DFT results

Calculations on cubic GaSc3C (#221) with r²SCAN yield an energy above hull (E_hull) of 0.0 meV per atom, a cohesive energy (E_coh) of 5.29 eV/atom, a total density of states (TDOS) at EF of 0.07 per eV per atom, a γ_band of 0.75 mJ/(mol K²) and a ρ of 4.04 g/cm3.
Calculations on tetragonal In2TaTi (#123) with r²SCAN yield an energy above hull (E_hull) of 126 meV per atom, a cohesive energy (E_coh) of 4.43 eV/atom, a total density of states (TDOS) at EF of 0.46 per eV per atom, a γ_band of 4.36 mJ/(mol K²), a ρ of 9.91 g/cm3 and an E_form (SOC) of -0.073 eV/atom.
Calculations on orthorhombic ZnZr2Y (#71) with r²SCAN yield an energy above hull (E_hull) of 67 meV per atom, a cohesive energy (E_coh) of 4.37 eV/atom, a total density of states (TDOS) at EF of 0.72 per eV per atom, a γ_band of 6.76 mJ/(mol K²) and a ρ of 6.07 g/cm3.
With r2SCAN+rVV10, we obtain for monoclinic PuTh2Rb3Se6 (#12) an energy above hull (E_hull) of 30 meV per atom, a cohesive energy (E_coh) of 4.73 eV/atom, a total density of states (TDOS) at EF of 0.30 per eV per atom, a γ_band of 8.4 mJ/(mol K²), a ρ of 6.26 g/cm3 and an E_form (SOC) of -1.791 eV/atom.
Calculations on monoclinic La4SiPSe2 (#10) with r2SCAN+rVV10 yield an energy above hull (E_hull) of 11 meV per atom, a cohesive energy (E_coh) of 5.68 eV/atom, a total density of states (TDOS) at EF of 0.27 per eV per atom, a γ_band of 5.20 mJ/(mol K²) and a ρ of 5.58 g/cm3.
With r²SCAN, we obtain for monoclinic Sn4Ir2Rh (#12) an energy above hull (E_hull) of 59 meV per atom, a cohesive energy (E_coh) of 4.96 eV/atom, a total density of states (TDOS) at EF of 0.38 per eV per atom, a γ_band of 6.30 mJ/(mol K²), a ρ of 10.77 g/cm3 and an E_form (SOC) of -0.267 eV/atom.
Calculations on Y2Mn3RuSi4 (P-4m2) with r²SCAN yield an energy above hull (E_hull) of 0.0 meV per atom, a cohesive energy (E_coh) of 5.03 eV/atom, a total density of states (TDOS) at EF of 0.32 per eV per atom, a γ_band of 7.6 mJ/(mol K²) and a ρ of 5.58 g/cm3.
Calculations on orthorhombic Cu7S4 (#62) with r²SCAN yield an energy above hull (E_hull) of 6 meV per atom, a cohesive energy (E_coh) of 3.79 eV/atom, a total density of states (TDOS) at EF of 0.39 per eV per atom, a γ_band of 10.1 mJ/(mol K²) and a ρ of 5.70 g/cm3. In the lab, it shows a density of 5.68 g/cm³ (anilite, calculated from X-ray cell).
Calculations on monoclinic Ti8CO3 (#12) with r²SCAN yield an energy above hull (E_hull) of 10 meV per atom, a cohesive energy (E_coh) of 6.15 eV/atom, a total density of states (TDOS) at EF of 0.50 per eV per atom, a γ_band of 14.3 mJ/(mol K²) and a ρ of 4.97 g/cm3.
Calculations on monoclinic IrAg2CaF8 (#10) with r²SCAN yield an energy above hull (E_hull) of 54 meV per atom, a cohesive energy (E_coh) of 3.95 eV/atom, a total density of states (TDOS) at EF of 0.31 per eV per atom, a γ_band of 8.9 mJ/(mol K²), a ρ of 5.96 g/cm3 and an E_form (SOC) of -2.139 eV/atom.
With r²SCAN, we obtain for orthorhombic Sn2Al3Y3 (#63) an energy above hull (E_hull) of 104 meV per atom, a cohesive energy (E_coh) of 4.26 eV/atom, a total density of states (TDOS) at EF of 0.49 per eV per atom, a γ_band of 9.20 mJ/(mol K²), a ρ of 5.13 g/cm3 and an E_form (SOC) of -0.557 eV/atom.
Calculations on monoclinic Al2GaSr8 (#12) with r²SCAN yield an energy above hull (E_hull) of 23 meV per atom, a cohesive energy (E_coh) of 2.38 eV/atom, a total density of states (TDOS) at EF of 0.31 per eV per atom, a γ_band of 7.9 mJ/(mol K²) and a ρ of 3.15 g/cm3.
With r2SCAN+rVV10, we obtain for monoclinic PaScK2Te4 (#10) an energy above hull (E_hull) of 23 meV per atom, a cohesive energy (E_coh) of 4.17 eV/atom, a total density of states (TDOS) at EF of 0.32 per eV per atom, a γ_band of 6.00 mJ/(mol K²), a ρ of 5.31 g/cm3 and an E_form (SOC) of -1.293 eV/atom.
With r²SCAN, we obtain for Ba2AuGe (Cmcm) an energy above hull (E_hull) of 53 meV per atom, a cohesive energy (E_coh) of 3.54 eV/atom, a total density of states (TDOS) at EF of 0.56 per eV per atom, a γ_band of 5.28 mJ/(mol K²), a ρ of 6.33 g/cm3 and an E_form (SOC) of -0.694 eV/atom.
With r²SCAN, we obtain for tetragonal IrCo2Y5 (#140) an energy above hull (E_hull) of 49 meV per atom, a cohesive energy (E_coh) of 4.96 eV/atom, a total density of states (TDOS) at EF of 0.74 per eV per atom, a γ_band of 14.08 mJ/(mol K²), a ρ of 6.85 g/cm3 and an E_form (SOC) of -0.307 eV/atom.
Calculations on rhombohedral Ti4LaSe8 (#166) with r²SCAN yield an energy above hull (E_hull) of 29 meV per atom, a cohesive energy (E_coh) of 4.81 eV/atom, a total density of states (TDOS) at EF of 0.53 per eV per atom, a γ_band of 16.2 mJ/(mol K²) and a ρ of 4.90 g/cm3.
With r²SCAN, we obtain for tetragonal Ni4Ca3B4N3 (#139) an energy above hull (E_hull) of 16 meV per atom, a cohesive energy (E_coh) of 5.45 eV/atom, a total density of states (TDOS) at EF of 0.33 per eV per atom, a γ_band of 10.9 mJ/(mol K²) and a ρ of 4.69 g/cm3.
Calculations on orthorhombic Ga4PtCa (#63) with r²SCAN yield an energy above hull (E_hull) of 35 meV per atom, a cohesive energy (E_coh) of 3.80 eV/atom, a total density of states (TDOS) at EF of 0.28 per eV per atom, a γ_band of 3.96 mJ/(mol K²), a ρ of 7.71 g/cm3 and an E_form (SOC) of -0.610 eV/atom.
With r²SCAN, we obtain for orthorhombic PtNb6C4 (#63) an energy above hull (E_hull) of 30 meV per atom, a cohesive energy (E_coh) of 7.46 eV/atom, a total density of states (TDOS) at EF of 0.42 per eV per atom, a γ_band of 10.9 mJ/(mol K²), a ρ of 9.18 g/cm3 and an E_form (SOC) of -0.666 eV/atom.
With r²SCAN, we obtain for rhombohedral RhNi3Sc2 (#166) an energy above hull (E_hull) of 52 meV per atom, a cohesive energy (E_coh) of 5.15 eV/atom, a total density of states (TDOS) at EF of 0.92 per eV per atom, a γ_band of 12.96 mJ/(mol K²) and a ρ of 7.24 g/cm3.
Calculations on AgBi2RuO8 (Cmmm) with r²SCAN yield an energy above hull (E_hull) of 80 meV per atom, a cohesive energy (E_coh) of 3.86 eV/atom, a total density of states (TDOS) at EF of 0.15 per eV per atom, a γ_band of 4.3 mJ/(mol K²), a ρ of 8.01 g/cm3 and an E_form (SOC) of -0.745 eV/atom.
Calculations on Ti5VMn6 (Immm) with r²SCAN yield an energy above hull (E_hull) of 6 meV per atom, a cohesive energy (E_coh) of 4.09 eV/atom, a total density of states (TDOS) at EF of 0.83 per eV per atom, a γ_band of 23.5 mJ/(mol K²) and a ρ of 6.26 g/cm3.
With r²SCAN, we obtain for hexagonal GaNbTiN (#187) an energy above hull (E_hull) of 110 meV per atom, a cohesive energy (E_coh) of 5.76 eV/atom, a total density of states (TDOS) at EF of 0.57 per eV per atom, a γ_band of 5.40 mJ/(mol K²) and a ρ of 6.93 g/cm3.
Calculations on monoclinic BaSb2 (#11) with r2SCAN+rVV10 yield an energy above hull (E_hull) of 0.0 meV per atom, a cohesive energy (E_coh) of 3.51 eV/atom, a total density of states (TDOS) at EF of 0.08 per eV per atom, a γ_band of 0.54 mJ/(mol K²), a ρ of 5.97 g/cm3 and an E_form (SOC) of -0.907 eV/atom.